TlPdIO6 (P312) | r²SCAN | splitting of the top two valence bands 0.54 eV
NaCa2InCl8 (P2/m) | r²SCAN+rVV10 | splitting of the top two valence bands 0.04 eV
BaH6F8 (P-62c) | r²SCAN | splitting of the top two valence bands 0.00 eV
Rb4Na2BiP (P-6m2) | r²SCAN+rVV10 | splitting of the top two valence bands 0.00 eV
ZnPO3F (#2) | r²SCAN | splitting of the top two valence bands 0.10 eV
SrScSi4N7 (P63mc) | r²SCAN | splitting of the top two valence bands 0.30 eV
C13H16N2O5 (#2) | r²SCAN+rVV10 | splitting of the top two valence bands 0.05 eV
Fr4PtS (#123) | r²SCAN | splitting of the top two valence bands 0.00 eV
Rb2LiBaCl5 (#36) | r²SCAN+rVV10 | splitting of the top two valence bands 0.00 eV
trigonal K3NaCr2O8 | r²SCAN | splitting of the top two valence bands 0.00 eV
(C10H10N2I)(PF6) (C2/m) | r²SCAN+rVV10 | splitting of the top two valence bands 0.39 eV
SrSbAsO6 (#149) | r²SCAN | splitting of the top two valence bands 0.04 eV
(NH4)2PtCl6 (#225) | r²SCAN+rVV10 | splitting of the top two valence bands 0.00 eV
RbK5Br6 (#12) | r²SCAN+rVV10 | splitting of the top two valence bands 0.00 eV
LiLa2AgO2S2 (P-4m2) | r²SCAN | splitting of the top two valence bands 0.00 eV
CsPrSiTe4 (#11) | r²SCAN+rVV10 | splitting of the top two valence bands 0.26 eV
Rb5I4Cl (#71) | r²SCAN+rVV10 | splitting of the top two valence bands 0.00 eV
C10H9I3N2 (#2) | r²SCAN+rVV10 | splitting of the top two valence bands 0.11 eV
C3H12B5NO10 (#2) | r²SCAN+rVV10 | splitting of the top two valence bands 0.01 eV
C14H14N2 (P-1) | r²SCAN+rVV10 | splitting of the top two valence bands 0.11 eV
C4H10N14O3 (#2) | r²SCAN+rVV10 | splitting of the top two valence bands 0.00 eV
TlYSe2 (#166) | r²SCAN+rVV10 | splitting of the top two valence bands 1.03 eV
Ag2HgGeS4 (#121) | r²SCAN | splitting of the top two valence bands 0.00 eV
RbKTiCl6 (#149) | r²SCAN+rVV10 | splitting of the top two valence bands 0.00 eV